Calculated properties

When monoclinic Sr₅BaO₆ (C2/m, No. 12) (at 300 K) is calculated with DFT (r2SCAN), the a-axis phonon thermal conductivity κph is 4.9 W m-1 K-1, the κ_lat (b axis) is 4.7 W m-1 K-1 and the lattice part of the thermal conductivity along c is 4.9 W m-1 K-1.
When K2Ni(NO3)4 (Cc) is calculated with r²SCAN+U, the magnetic moment on the nickel atom is 1.70 μ_B.
When orthorhombic AlCa₅ (Pnma, No. 62) is calculated with DFT (r2SCAN), the total magnetic moment per atom is 0.07 Bohr magnetons per atom.
We ran r²SCAN+rVV10 on orthorhombic AgLaBaTe₂Se (Cmcm, No. 63) and found that its average partial charge on silver by Bader partitioning is 0.07 e, its average partial charge on barium by Bader partitioning is 1.44 e, its average partial charge on lanthanum by Bader partitioning is 1.76 e, its average partial charge on tellurium by Bader partitioning is -1.08 e and its average partial charge on selenium by Bader partitioning is -1.11 e.
When Ba6SnS8 (Fm-3m) is calculated with DFT (r2SCAN), the lowest optical phonon frequency at Γ (imaginary shown as negative) is 50.26 cm^-1, the ε∞ (isotropic average) is 4.377, the n∞ (orientational average) is 2.092 and the linear birefringence (e-ray index minus o-ray index) is 0.000.
When EuI2 (Pbca) is calculated with r²SCAN+rVV10, the total magnetic moment per atom is 2.33 Bohr magnetons per atom.
When orthorhombic SnSr₂N₂ (Cmce, No. 64) is calculated with DFT (r2SCAN), the incompressibility is 65 GPa.
We ran DFT (r2SCAN) on D019 Rh₃Mo (P6₃/mmc, No. 194) and found that its electron-phonon coupling parameter λep is 0.46, its share of the total EPC constant due to the three lowest-frequency phonon branches is 14 %, its Tc is 1.1 K, its superconducting Tc from anisotropic theory is 1.2 K, its McMillan superconducting critical temperature is 1.2 K and its Allen–Dynes Tc is 1.2 K.
When Y(SeO3)F (P-1) is calculated with DFT (r2SCAN), the E_hull is 10 meV/atom, the E_coh is 5.25 eV atom⁻¹ and the ρ_calc is 3.98 g/cm^3.
We ran r²SCAN+rVV10 on triclinic VRbH₂Cl₈ (P1̄, No. 2) and found that its effective hole mass along a direction 12° from the a axis is 1.9 m_0, its hole effective mass at 11° from the normal to the ac plane is 4.8 m_0 and its effective mass of holes at 11° to the c-axis is 9.1 m_0.
We ran r²SCAN+U on monoclinic CaCoP₂O₈ (C2/m, No. 12) and found that its Co NQCC (absolute value) is 143 MHz, its highest-frequency Co NQR line is 30.4 MHz, its P-site Vzz is 1.27 ×10²¹ V/m² and its EFG asymmetry (P) is 0.08.
When hexagonal MgK₆O₄ (P6₃mc, No. 186) is calculated with DFT (r2SCAN), the Mg-site Vzz is -0.23 ×10²¹ V/m², the EFG asymmetry (Mg) is 0.00, the Mg NQCC (absolute value) is 1.09 MHz and the highest-frequency Mg NQR line is 0.328 MHz.
When Ce2HfTiN5 (Cmc21) is calculated with DFT (r2SCAN), the theoretical energy band gap is 0.00 eV.
When LiV4Ru5 (P4/mmm) is calculated with DFT (r2SCAN), the Li-site Vzz is 0.05 ×10²¹ V/m², the EFG asymmetry (Li) is 0.00, the Li NQCC (absolute value) is 0.046 MHz and the highest-frequency Li NQR line is 0.023 MHz.
When a (101̄1)-oriented surface of hexagonal tricopper phosphide (P6₃/mmc, No. 194) is calculated with r²SCAN+rVV10, the surface energy per unit area is 1.07 J/m2.
When hexagonal SrNaI₃ (P6̄, No. 174) is calculated with r²SCAN+rVV10, the Na-site Vzz is -0.36 ×10²¹ V/m², the EFG asymmetry (Na) is 0.00, the Na NQCC (absolute value) is 0.915 MHz, the highest-frequency Na NQR line is 0.458 MHz, the Sr-site Vzz is -3.49 ×10²¹ V/m² and the EFG asymmetry (Sr) is 0.00.
We ran r²SCAN+rVV10 on double-layer NiO₂ and found that its separation work is 0.33 J/m2, its tangential stiffness is 26.4 GPa/nm and its vertical separation Δz from the lower layer's top atom to the upper layer's bottom atom is 2.486 Å.
We ran G0W0 from r²SCAN (with r²SCAN's spin-orbit coupling added) on rhombohedral TlAsO₃ (R3̄, No. 148) and found that its theoretical minimum direct band gap (G0W0+SOC) is 4.32 eV and its theoretical Eg,dir − Eg (G0W0+SOC) is 0.00 eV.
We ran the Boltzmann equation for a metal (on r²SCAN's electron-phonon coupling, with PBEsol's spin-orbit correction) on orthorhombic BiSc₄S₂ (Cmcm, No. 63) and found that its electronic mean free path ℓ at T = 300 K from r²SCAN, with any spin–orbit coupling correction included is 4.9 nm, its phonon contribution to the electrical resistivity at 300 K at the r2SCAN level, with any spin-orbit coupling (SOC) correction included is 77.89 μΩ cm, its r2SCAN resistivity of a square wire of width 8 nm at 300 K, including any spin-orbit correction is 77.5 μΩ cm, its electron momentum relaxation time at 300 K (Drude model) is 14.7 fs, its r2SCAN electrical resistivity anisotropy ratio (max/min, including any SOC correction) is 1.86 and its r2SCAN electron-phonon resistivity at 300 K in the lowest-resistivity direction, including any SOC correction is 58.97 μΩ cm.
When triclinic BaS₉ (P1, No. 1) is calculated with hybrid DFT (HSE06), the theoretical min. direct gap is 2.95 eV and the theoretical E_gap with SO coupling is 2.73 eV.
We ran DFT (r2SCAN) on tetragonal Co₅V₄As₅ (I4̄, No. 82) and found that its maximum thickness-shear electromechanical coupling coefficient k² is 3.0 %, its maximum e31,f is 1.00 C/m2 and its highest figure of merit for piezoelectric energy harvesting is 3.4 GPa.
When positive charge carriers (holes) in hexagonal PbCuY (P6₃mc, No. 186) is calculated with HSE06 + SOC, the maximum power factor divided by relaxation time at 300 K is 0.37 ×10¹⁰ W/(m K² s), the maximum power factor divided by relaxation time at 600 K is 1.2 ×10¹⁰ W/(m K² s) and the maximum power factor divided by relaxation time at 900 K is 1.6 ×10¹⁰ W/(m K² s).
We ran r²SCAN+rVV10 on tetragonal SnCdSb₂ (I4̄2d, No. 122) and found that its B/G is 2.24, its longitudinal speed of sound is 3.54 km/s, its transverse elastic wave velocity vt is 1.87 km/s, its mean acoustic wave velocity is 2.09 km/s, its Debye temperature is 191 K and its κ_min is 0.38 W m-1 K-1.
When tetragonal MnK₂H₅ (P4/mmm, No. 123) is calculated with DFT (r2SCAN), the E_hull is 9 meV/atom, the E_coh is 2.29 eV atom⁻¹ and the ρ_calc is 1.78 g/cm^3.